- Rb(HF)(H₂PO₄) (Pna2₁): r²SCAN wavenumber of the most intense Raman band 2607 1/cm, strongest Raman peak area as % of total spectral area 18, scattering efficiency of the strongest Raman line 35 ×10⁻⁹ per cm per sr, Raman efficiency summed over all modes 190 ×10⁻⁹ per cm per sr, average electronic dielectric constant 2.15